compound & symmetry & system & theory & remark & result \\
\hline
La3MgAlS7 & P63 & n-type conduction & r2SCAN + spin-orbit coupling & - & (S²σ/τ)_max at room temperature 5.9 ×10¹⁰ W/(m K² s); (S²σ/τ)_max at T = 600 K 9.6 ×10¹⁰ W/(m K² s); (S²σ/τ)_max at T = 900 K 11 ×10¹⁰ W/(m K² s) \\
ErSeI & Pmmn & mobile holes (h⁺) & DFT-HSE06 & - & (S²σ/τ)_max at room temperature 14 ×10¹⁰ W/(m K² s); (S²σ/τ)_max at T = 600 K 33 ×10¹⁰ W/(m K² s); (S²σ/τ)_max at T = 900 K 52 ×10¹⁰ W/(m K² s) \\
InAsS3 & Cmc21 & n-type conduction & r2SCAN + spin-orbit coupling & The undoped crystal's own electrons and holes change the coefficient by 10 μV/K or more up to 10¹⁸ per cm³ at 900 K, and the second set's often at heavier doping and lower temperature too. Those values hang on the gap, and on giving electrons and holes the same relaxation time. r2SCAN usually makes a gap too narrow. HSE06 gives these bands a gap of 1.48 eV & peak thermoelectric power factor per relaxation time at 600 K for a thermopower magnitude of 100 μV/K or more 20 ×10¹⁰ W/(m K² s) \\
AuSeO3 & P-1 & mobile holes (h⁺) & r2SCAN + spin-orbit coupling & The undoped crystal's own electrons and holes change the coefficient by 10 μV/K or more up to 10¹⁸ per cm³ at 900 K, and the second set's often at heavier doping and lower temperature too. Those values hang on the gap, and on giving electrons and holes the same relaxation time. r2SCAN usually makes a gap too narrow. HSE06 gives these bands a gap of 2.17 eV & (S²σ/τ)_max at room temperature 11 ×10¹⁰ W/(m K² s); (S²σ/τ)_max at T = 600 K 15 ×10¹⁰ W/(m K² s); (S²σ/τ)_max at T = 900 K 13 ×10¹⁰ W/(m K² s) \\
AgAlP2S6 & C2 & electrons & r2SCAN + spin-orbit coupling & - & (S²σ/τ)_max at room temperature 11 ×10¹⁰ W/(m K² s); (S²σ/τ)_max at T = 600 K 22 ×10¹⁰ W/(m K² s); (S²σ/τ)_max at T = 900 K 33 ×10¹⁰ W/(m K² s) \\
Cs2CeCl6 & P-3m1 & n-type conduction & r2SCAN + spin-orbit coupling & The undoped crystal's own electrons and holes change the coefficient by 10 μV/K or more up to 10¹⁹ per cm³ at 900 K, and the second set's often at heavier doping and lower temperature too. Those values, of which some even have their sign reversed, hang on the gap, and on giving electrons and holes the same relaxation time. r2SCAN usually makes a gap too narrow. HSE06 gives these bands a gap of 3.09 eV; The electrons are so heavy that they may hop rather than move in bands, which the calculation assumes & (S²σ/τ)_max at room temperature 0.014 ×10¹⁰ W/(m K² s); (S²σ/τ)_max at T = 600 K 0.081 ×10¹⁰ W/(m K² s) \\
CuNbF6 & Fm-3m & holes & r2SCAN + spin-orbit coupling & The undoped crystal's own electrons and holes change the coefficient by 10 μV/K or more up to 10¹⁹ per cm³ at 600 K and up to 10²⁰ at 900 K, and the second set's often at heavier doping and lower temperature too. Those values hang on the gap, and on giving electrons and holes the same relaxation time. r2SCAN usually makes a gap too narrow. HSE06 gives these bands a gap of 1.89 eV & (S²σ/τ)_max at room temperature 34 ×10¹⁰ W/(m K² s); (S²σ/τ)_max at T = 600 K 31 ×10¹⁰ W/(m K² s); (S²σ/τ)_max at T = 900 K 25 ×10¹⁰ W/(m K² s) \\
BiGaSe3 & Ama2 & n-type conduction & HSE06 + spin-orbit coupling & - & peak thermoelectric power factor per relaxation time at room temperature for a thermopower magnitude of 100 μV/K or more 2.9 ×10¹⁰ W/(m K² s) \\
wurtzite-stannite Cu2ZnGeS4 & - & n-type conduction & HSE06 + spin-orbit coupling & - & (S²σ/τ)_max at room temperature 7.3 ×10¹⁰ W/(m K² s); (S²σ/τ)_max at T = 600 K 21 ×10¹⁰ W/(m K² s); (S²σ/τ)_max at T = 900 K 34 ×10¹⁰ W/(m K² s) \\
PtIn6Ga2O8 & Fm-3m & mobile holes (h⁺) & r2SCAN + spin-orbit coupling & The undoped crystal's own electrons and holes change the coefficient by 10 μV/K or more up to 10¹⁸ per cm³ at 600 K and up to 10¹⁹ at 900 K, and the second set's often at heavier doping and lower temperature too. Those values, of which some even have their sign reversed, hang on the gap, and on giving electrons and holes the same relaxation time. r2SCAN usually makes a gap too narrow. HSE06 gives these bands a gap of 1.47 eV; The holes are so heavy that they may hop rather than move in bands, which the calculation assumes & (S²σ/τ)_max at room temperature 16 ×10¹⁰ W/(m K² s); (S²σ/τ)_max at T = 600 K 17 ×10¹⁰ W/(m K² s); (S²σ/τ)_max at T = 900 K 17 ×10¹⁰ W/(m K² s) \\
Bi2Ge2S5 & P-3m1 & n-type conduction & HSE06 + spin-orbit coupling & - & peak thermoelectric power factor per relaxation time at room temperature for a thermopower magnitude of 100 μV/K or more 2.3 ×10¹⁰ W/(m K² s); peak thermoelectric power factor per relaxation time at 600 K for a thermopower magnitude of 100 μV/K or more 7.1 ×10¹⁰ W/(m K² s); peak thermoelectric power factor per relaxation time at 900 K for a thermopower magnitude of 100 μV/K or more 14 ×10¹⁰ W/(m K² s) \\
Ca2V2O7 & C2/m & n-type conduction & r2SCAN + spin-orbit coupling & - & (S²σ/τ)_max at room temperature 14 ×10¹⁰ W/(m K² s); (S²σ/τ)_max at T = 600 K 19 ×10¹⁰ W/(m K² s); (S²σ/τ)_max at T = 900 K 17 ×10¹⁰ W/(m K² s) \\